First-principles data

- TlLa$_3$ (space group Pm$\bar{3}$m): r²SCAN cell volume 130.9 Å³, number of formula units Z 1
- Tl$_2$Li$_2$NaBr$_5$ (space group Cm): HSE cell volume 592.2 Å³, number of formula units Z 2, volume per atom 29.61 Å³
- ScLaSb (space group I4/mmm): PET-OMAD-S (machine-learned potential) cell volume 333.1 Å³, number of atoms in the cell 12, volume per atom 27.76 Å³
- PtPdLa$_2$Sb$_2$ (space group P3m1): r2SCAN+rVV10 cell volume 150.6 Å³, number of atoms in the cell 6
- GaAu$_3$La$_4$ (space group Pmm2): PET-OMat-S (machine-learned potential) cell volume (8 atoms) 224.2 Å³, volume per atom 28.02 Å³
- CsHgCrBr6 (space group P312): r2SCAN+U+rVV10 cell volume 330.5 Å³, number of atoms in the cell 9, volume per atom 36.72 Å³
- NiLu (space group Pnma): BEEF-vdW cell volume 153.4 Å³, number of atoms in the cell 8
- Co$_3$SrGe$_2$ (space group P6$_3$/mmc): r²SCAN cell volume (12 atoms) 204.1 Å³, volume per atom 17.01 Å³